| Crystal | Space group | Functional | Remark | Result |
|---|---|---|---|---|
| Cs2KTbCl6 | Fm-3m | r2SCAN0 | 4f moments left out | magnetic moment per formula unit 0.00 μB |
| Mn₂Fe₁₀CoNi | Amm2, No. 38 | DFT-PBEsol | doubtful; another spin order may be lower | total spin moment 18.90 μB/formula unit |
| Zr₂AlSi₂ | P4/mbm, No. 127 | DFT-r2SCAN | - | magnetic moment 0.00 μB/formula unit |
| Rb₃Y₁₈Sn₄Se₁₇ | P1, No. 1 | DFT-r2SCAN | - | magnetic moment per formula unit 0.00 μB |
| CdI2-type cobaltous iodide | - | vdW-DF2 | in its own antiferromagnetic order | magnetic moment per formula unit 0.00 μB |
| tricesium hexafluoroscandate (Cs₃ScF₆) | R3̄c, No. 167 | DFT-r2SCAN | - | magnetic moment per formula unit 0.00 μB |
| LiMg₆In₈RuF₄₀ | P1̄, No. 2 | DFT-r2SCAN | the magnetic order is undecided | total spin moment 1.00 μB/formula unit |
| Cu₆IrO₈ | Immm, No. 71 | DFT-r2SCAN | - | total spin moment 1.00 μB/formula unit |
| Co5Al3O12 | Pc | r2SCAN+U | - | net magnetic moment 0.00 μB per formula unit |
| Ba₁₅MgO₄F₂₄ | Cm, No. 8 | PBE0 | - | net magnetic moment 0.00 μB/formula unit |
| B2 TiNi | Pm-3m | DFT-HSE06 | - | total magnetic moment 2.01 μB/formula unit |
| CuMg₂GaS₄ | I4̄, No. 82 | DFT-r2SCAN | - | total magnetic moment 0.00 μB per formula unit |